Calculated properties

r²SCAN predicts that Zn4ScLa3 (P4/mmm, No. 123) has a unit cell volume (8 atoms) of 193.6 Å³.
PET-OMat-S (machine-learned potential) gives Ga2Sc5N7 (R-3m, No. 166) a unit cell volume (hexagonal axes, 42 atoms) of 463.7 Å³.
r²SCAN gives aluminum arsenate (AlAsO4) (I-4, No. 82) a unit cell volume of 196.4 Å³, a number of formula units Z of 2 and a volume per atom of 16.36 Å³.
r²SCAN gives V3SbRh12 (Im-3m, No. 229) a cell volume V (Z = 2) of 444.8 Å³ and a volume per atom of 13.90 Å³.
r²SCAN predicts that AlHg2Mg2 (I4mm, No. 107) has a cell volume of 201.3 Å³ and a number of atoms in the cell of 10.
PBE+D3 predicts that B2 CoHf (Pm-3m, No. 221) has a volume of the conventional unit cell of 30.78 Å³ and a number of atoms in the cell of 2.
r²SCAN predicts that SnIn2S (Cm, No. 8) has a unit cell volume (Z = 2) of 256.7 Å³.
r²SCAN gives SnInCuSe4 (I-4, No. 82) a cell volume (Z = 2) of 373.9 Å³ and a volume per atom of 26.71 Å³.
GFN1-xTB (tight binding) gives ordered Hf0.25Ti0.75O2 (Cm, No. 8) a cell volume (24 atoms) of 268.9 Å³.
r²SCAN predicts that PbLu3C2 (P63/mmc, No. 194) has a cell volume V of 229.8 Å³, a number of atoms in the cell of 12 and a volume per atom of 19.15 Å³.
PBEsol gives Pt2TiZrCa (I-4m2, No. 119) a unit cell volume (10 atoms) of 211.9 Å³ and a volume per atom of 21.19 Å³.
r²SCAN gives Ca2NiSn2 (Pmmn) a unit cell volume of 495.0 Å³ and a number of atoms in the cell of 20.